Crystal	Symmetry	Theory	Isochoric specific heat at 298 K [J/(g K)]
Ba2Ta6O15(SeO3)2	C2/m	r2SCAN meta-GGA	0.320
VNICl3	P-1	r²SCAN+U+rVV10	0.432
HgZnTe2	Pmn21	r²SCAN+rVV10	0.186
MgSnTeO6	P-31c	r2SCAN meta-GGA	0.436
Cs5AuBr4	I4/mmm	r²SCAN+rVV10	0.210
AgInSeS	Cc	r²SCAN+rVV10	0.282
Ca2Nb2O7	P-1	r2SCAN meta-GGA	0.557
brannerite-type zinc metavanadate	-	r2SCAN meta-GGA	0.621